Computed values

With DFT (PBE), we obtain for 4H-ZnS [P63mc] (started as P63mc) (remark: doubtful: it includes the strain energy of another functional's geometry) a ΔE relative to R3m of -0.58 meV atom⁻¹.